Computed values

crystal	space group	method	remark	formation energy [eV per atom]
CdCu2SiS4	Aem2	PET-OMat-S (machine-learned potential)	-	-0.4
AlNaS2	P-4m2	DFT-HSE06	-	-1.3
VNb3TaN5	P3m1	DFT-r2SCAN	-	-1.3
Ca2N2I	C2/c	DFT-r2SCAN	-	-1.1
InK2CsCl6	R3	optB88-vdW	doubtful: it includes the strain energy of another functional's geometry	-1.9
FrZn2Br5	P21/m	r2SCAN+rVV10	-	-1.2
Mg3Au2	R-3m	DFT-PBEsol	-	-0.3
Ni2La8C	C2/m	DFT-r2SCAN	-	-0.1
In4Ag2Zr3	C2/m	DFT-r2SCAN	-	-0.3
NaAgIn2Te4	I-42m	DFT-HSE06	-	-0.5
Ca3Cu3P4O16	P2_1/c	r2SCAN+U	-	-2.5
Sc4Ca3O9	R-3	DFT-PBEsol	-	-3.3
Co3IrRu	Imm2	BEEF-vdW	doubtful: it includes the strain energy of another functional's geometry	0.1
W3NbTa2	R-3m	DFT-HSE06	-	0.0
B2 OsTi	-	PET-OMat (a learned potential that was trained on PBE), at its own relaxed structure and not DFT's	-	-0.7
Rh2Nb5Ta5	C2/m	DFT-r2SCAN	-	-0.2